Simulation summary

According to HSE06 hybrid DFT, SrZn2N2 (P-3m1) has an average volume per atom of 13.4 Å³/atom.

According to DFT (PBEsol), SrLa2TiO6 (R-3, #148) has an average volume per atom of 14.4 Å³/atom.

According to r2SCAN+rVV10, PdGeBi (C2/m, #12) has an exfoliation energy per unit area of 43.8 meV Å⁻², an E_exf per atom of 117 meV atom⁻¹, a monolayer density of states at the Fermi level of 0.23 per eV per atom, a single-layer work function Φ of 3.91 eV and a monolayer thickness t (top to bottom atomic plane) of 5.79 Å.

According to r2SCAN meta-GGA, ordered In0.8Ga0.2N (R-3m, #166) has an average volume per atom of 12.0 Å³/atom.

According to HSE06 hybrid DFT, rocksalt NaH has a theoretical lowest direct bandgap of 5.84 eV.

At the r2SCAN meta-GGA level, Sr3Nb2CS4 (P2/c) shows a signed distance to the hull of all other phases (positive above) of 77 meV atom⁻¹, an atomisation energy per atom of 5.55 eV/atom and a density of states at the Fermi energy of 0.18 per eV per atom.

At the WC level, KMgSbBr4Cl2 (C2) shows a formation energy of -1.38 eV/atom.

At the r2SCAN+rVV10 level, Ti2NbCo6Ga3 (Immm, #71) (remark: doubtful: it includes the strain energy of another functional's geometry) shows a formation energy referenced to the Fm-3m phases of TiCo2Ga and NbCo2Ga of 4.041 meV atom⁻¹.

According to DFT (PBEsol), SrLaF5 (P4/mmm, #123) has a theoretical Eg^dir of 5.577 eV.

At the AMSET without the carriers' screening of phonons (r2SCAN's bands fitted to HSE06's, with spin-orbit coupling) level, NaInCl3 (P2_1, #4) (temperature: 900, bands: hse06, carriers: electrons, doping: 19) shows a Seebeck coefficient calculated with AMSET at 900 K and an electron concentration of 10¹⁹ cm⁻³ of -452 μV K⁻¹, a (S²σ)_max (n-type, T = 900 K, AMSET) of 0.4 μW/(cm K²), a maximum n-type power factor along the best axis at 900 K (AMSET) of 0.5 μW/(cm K²), an AMSET peak σS² along the most favourable axis divided by σS² along the least favourable axis at equal n-type doping and 900 K of 2.1 and a zT_max (n-type, 900 K, assumed κ_lat) of 0.04.

At the r2SCAN meta-GGA level, a (100)-oriented CrB4 surface (Pnnm, #58) (outermost layer half a plane of Cr, subsurface B) shows a γ_surf of 4.00 J/m2.

At the r2SCAN+rVV10 level, non-crystalline TiO2–SiO2 (88 mol% TiO2, 12 mol% SiO2) (remark: a learned potential made the glass; this method failed its lab check; its conductivities tend to be low) shows a κAF at 600 K of 1.38 W/m-K.